RbSb₂Zn₂ [I4/mmm, No. 139], spin-orbit: if heavy / the Boltzmann equation for a metal (r2SCAN, scaled by Ziman's formula, with PBEsol's spin-orbit correction) / phonon-limited resistivity at 77 K by Ziman's formula in r2SCAN, with any correction for spin-orbit coupling: 7.70 μΩ cm
AgPt [P6̄m2, No. 187] / the Boltzmann equation for a metal (r2SCAN, scaled by Ziman's formula, with PBEsol's spin-orbit correction) / phonon-limited resistivity at 77 K by Ziman's formula in r2SCAN, with any correction for spin-orbit coupling: 1.11 μΩ cm
AcCdIn [C2/m, No. 12] / the Boltzmann equation for a metal (r2SCAN, scaled by Ziman's formula, with PBEsol's spin-orbit correction) / phonon-limited resistivity at 77 K by Ziman's formula in r2SCAN, with any correction for spin-orbit coupling: 14.46 μΩ cm